DFT results

According to r2SCAN meta-GGA, TiScN2 (R-3m) has a shear modulus G of 193 GPa and a tensile modulus of 462 GPa.
According to r2SCAN meta-GGA, Pd3SrO4 (100) (Pm-3n) (terminated by a half layer of SrPd2, with PdO4 beneath) has a surface energy of 1.62 J m⁻².
According to r²SCAN+rVV10, C13H13NO4 (P-1) has a C 2p orbital occupancy per atom of 2.7, a carbon 2p band centre (filled states only, valence band top at zero) of -5.48 eV, a H 1s orbital occupancy per atom of 0.6, a hydrogen 1s band centre (filled states only, valence band top at zero) of -6.56 eV, an O 2p orbital occupancy per atom of 4.7 and an oxygen 2p band centre (filled states only, valence band top at zero) of -4.24 eV.
At the r2SCAN meta-GGA level, Co6Nb4Ta3 (R-3m) shows a DOS at the Fermi level (SOC included) of 0.90 per eV per atom and a cohesion energy calculated with SO coupling of 5.94 eV per atom.
At the r²SCAN+rVV10 level, MgHF3 (P21/m) shows a volume of 10.1 Å³/atom.
According to r2SCAN meta-GGA, MoLa3O6 (P21/c) has a volume of 15.2 Å³/atom.
At the HSE06 hybrid DFT level, calcium dicarbide (I4/mmm) shows a calculated Eg (direct) of 3.76 eV.
According to r²SCAN+rVV10, C7H7NO3 (P-1) has a N 2p orbital occupancy per atom of 1.9 and a nitrogen 2p band centre (filled states only, valence band top at zero) of -7.97 eV.
According to DFT-LDA, RhLaSr2 (11-20) (R3m) (10.4 Å thick film) has an E_vac − EF of 2.69 eV.
At the GGA-PBEsol level, an As(P) center (site 2 of 3) in SrP2 (P21/c) (1 of 24 replaced) shows a substitutional energy of 0.17 eV.
At the r2SCAN meta-GGA level, Gd5Po2O10Cl3 (C2/m) shows a Bader partial charge averaged over Gd sites of 2.18 e, a Bader partial charge averaged over Po sites of 2.29 e, a Bader partial charge averaged over O sites of -1.31 e and a Bader partial charge averaged over Cl sites of -0.78 e.
According to HSE06 hybrid DFT, the P(Si)–P(Si) complex in zinc-blende SiGe (alloy in an ordered configuration) (remark: P_Si–P_Si can rearrange into a lower defect; P_Si(+1) can rearrange into a lower defect) has an E_bind for Fermi energy at the conduction band edge (isolated defects minus complex) of -0.11 eV and an E_bind for neutral defects (isolated defects minus complex) of -0.11 eV.
According to r²SCAN+rVV10, C7H5O2Cl (P21) has a C46 of -0.6 GPa.
According to r²SCAN+U, RaMn(AsO4)2 (C2/m) has a formation energy relative to the convex hull of 0.0 meV/atom, a mass density of 5.36 g/cm^3 and a SOC-corrected formation energy of -1.948 eV per atom.
At the r2SCAN meta-GGA level, Al2AuZr (Cmcm) shows a Zr-site Vzz of 2.15 ×10²¹ V/m², an unsigned quadrupole coupling constant (QCC) of Zr of 9.14 MHz, a Zr NQR frequency ν_NQR (highest line) of 2.72 MHz, an Al-site Vzz of 1.12 ×10²¹ V/m² and an Al quadrupolar asymmetry parameter ηQ of 0.29.
At the r²SCAN with spin–orbit coupling level, CdCu2SiTeS3 (Cm) (remark: The undoped crystal's own electrons and holes change the coefficient by 10 μV/K or more up to 10¹⁸ per cm³ at 900 K, and the second set's often at heavier doping and lower temperature too. Those values hang on the gap, and on giving electrons and holes the same relaxation time. r2SCAN usually makes a gap too narrow. HSE06 gives these bands a gap of 1.70 eV) shows an intrinsic thermopower at 600 K with a scattering rate proportional to the density of states of -828 μV/K and an intrinsic thermopower at 900 K with a scattering rate proportional to the density of states of -540 μV/K.
According to r²SCAN with HSE06 band edges, a N(O) center in GaSc3O6 (R-3) (18f site, fractional coordinates 0.03, 0.21, 0.4) has a charge-state transition level (+2/+3) under the CBM of 5.53 eV, an acceptor ionization energy (-1/0) of 2.23 eV and a charge-state transition level (-1/0) under the CBM of 4.03 eV.
According to r2SCAN meta-GGA, Ir4Ni3V2 (C2/m) has an absolute value of the spin moment μS at the V site (SOC included) of 0.15 μB, an absolute value of the spin moment μS at the Ir site (SOC included) of 0.11 μB and a total spin moment (SOC included) of 1.02 μB per formula unit.
At the HSE06 hybrid DFT level, Ir2YbSr7O12 (R32) shows a calculated energy gap for one spin direction of 3.87 eV.
According to r2SCAN meta-GGA, Sr6CoC2N7 (P21212) (at T = 300 K) has a median group velocity of heat-carrying phonons of 2.3 km/s.
According to GGA-PBEsol, a Cu(Mn) center in MnNa2GeO4 (Pc) (1 of 4 replaced) has a substitutional energy of 1.93 eV.
At the r2SCAN meta-GGA level, InLiNa2Br2Cl4 (P1) (+0.8% [100] uniaxial strain) (remark: without LO-TO splitting) shows a highest phonon wavenumber at q = 0 (without LO–TO splitting) of 269 cm⁻¹.
According to r2SCAN meta-GGA, CoFe4B2P (I4/mcm) has a mass density of 7.36 g/cm^3, an energy relative to the most stable decomposition products of 59 meV/atom, a cohesive energy of the solid of 5.15 eV per atom and an electronic DOS g(EF) of 0.80 per eV per atom.
At the HSE12s level, TaPd6Zn (P4/mmm) (at 3 GPa) shows a density of electronic states g(E) within roughly 0.2 eV on either side of the Fermi level of 0.184 states/eV per atom.